Computed values

orthorhombic SrAuInGa2 (space group Imm2)
functional: r²SCAN
shear elastic modulus: 29.2 GPa
modulus of elasticity in tension: 75.9 GPa
Poisson coefficient: 0.30
theoretical density: 7.86 g cm⁻³
B: 62.8 GPa
A^U: 0.25

MgTeO4 (space group Pnc2)
functional: r²SCAN
shear elastic modulus: 94.2 GPa
modulus of elasticity in tension: 233 GPa
Poisson coefficient: 0.24
theoretical density: 5.45 g cm⁻³
B: 148 GPa
A^U: 0.52